Within vdW-DF3-opt2, calcite-type VBO₃ is found to have a unit cell volume (hexagonal axes, Z = 6) of 266.7 Å³. Within PBE, cubic Sr₂AuAs in #225 is found to have a unit cell volume (16 atoms) of 448.3 Å³. Within MACE-MPA-0+D3(BJ) (machine-learned potential), orthorhombic AlTaO₄ in #60 is found to have a unit cell volume of 244.1 Å³, a number of atoms in the cell of 24 and a volume per atom of 10.17 Å³. Within r²SCAN, rhombohedral Au₆Ga in #148 is found to have a unit cell volume (hexagonal axes, Z = 3) of 366.4 Å³ and a volume per atom of 17.45 Å³. Within PBE, tetragonal Ca₂NdPbN in #123 is found to have a unit cell volume (5 atoms) of 121.9 Å³. Within r²SCAN+D3(BJ)-ATM, monoclinic ZrPtS₄ in #10 is found to have a unit cell volume (6 atoms) of 125.4 Å³. monoclinic AuSbSe in #12 was studied in MACE-MPA-0 (machine-learned potential), where its unit cell volume equals 318.7 Å³, its number of formula units Z equals 4 and its volume per atom equals 26.55 Å³. trigonal W₂ZrMoS₈ in #156 was studied in rVV10, where its unit cell volume equals 234.5 Å³ and its number of formula units Z equals 1. rhombohedral Mn₃PS₈ in #166 was studied in r²SCAN+rVV10, where its unit cell volume (hexagonal axes) equals 660.2 Å³ and its number of atoms in the cell equals 36. orthorhombic CsPbI₃ in #62 was studied in LDA, where its unit cell volume equals 823.8 Å³ and its number of formula units Z equals 4. monoclinic ScTaS₆ in #6 was studied in optB88-vdW, where its unit cell volume (Z = 1) equals 157.4 Å³ and its volume per atom equals 19.68 Å³. antifluorite Mg₂Si was studied in LDA, where its unit cell volume equals 244.9 Å³ and its number of atoms in the cell equals 12.